Calculated properties

At the r²SCAN level, wurtzite-stannite MnCu2GeSe4 shows a site magnetic moment (max.) of 4.25 μ_B, a magnetization of 0.00 T and an energy gain of the FM state over the most stable alternative spin configuration of -8 meV per magnetic atom.

At the r²SCAN level, rhombohedral Zn4MgLa3 (R-3m) shows a CIELAB lightness L* of 85, a CIE 1976 a* coordinate of -2, a yellowness (b*) of 5 and a C* of 6.

At the r²SCAN level, an isolated Sn impurity in cubic Al7Cu16Tm6 (Fm-3m) (remark: it replaces Al; with a chemical potential of -0.89 eV for the replaced atom) shows a solution energy relative to the elemental solute of -0.57 eV.

At the HSE level, tetragonal Al4Ag (I4/mmm) (remark: doubtful) shows a density of electronic states g(E) within roughly 0.2 eV on either side of the Fermi level of 0.331 states/eV per atom.

According to r²SCAN+SOC, rhombohedral ZnHg2MgSe4 (R3m) has a calculated E_gap of 0.4 eV.

At the GGA-PBEsol level, trigonal TiVSiC3 (P3m1) shows a calculated E_gap of 0.0 eV.

According to N12, hexagonal InScS2 (P6_3/mmc) (-3% (0001) biaxial strain) has a strain-induced change in total energy of 14.63 meV/atom and a ⟨σ_∥⟩ (tension positive) of -3.673 GPa.

According to r²SCAN, type-B CoSi2 contact on Si(111), CoSi2(111)∥Si(111), with S dopant atoms on interfacial Si sites (at a coverage of 0.65 × 10¹⁴ atoms cm⁻²) (remark: the contact is strongly strained; an idealized interface; this method failed its lab check) has an E_seg (from bulk Si) of -1.82 eV and an energy of segregation to the interface from within CoSi2 of -1.20 eV.

According to r²SCAN+rVV10, orthorhombic Ag2Sr5N (Fmmm) has a ΔH_f of -0.3 eV/atom.

At the HSE06 + spin-orbit coupling level, electrons in Zn2P2S6 (C2/m) shows a thermopower S with 1e+18 carriers/cm³ at 900 K of -584 μV/K, a thermopower S with 1e+19 carriers/cm³ at 900 K of -390 μV/K, a thermopower S with 1e+20 carriers/cm³ at 900 K of -235 μV/K and a thermopower S with 1e+21 carriers/cm³ at 900 K of -150 μV/K.

According to HSE, triclinic CaFeVP4O14 (P1) has a calculated E_g (direct) of 1.82 eV.

According to r²SCAN, rhombohedral AlInMgO4 (R3m) has a ΔH_f of -2.7 eV/atom.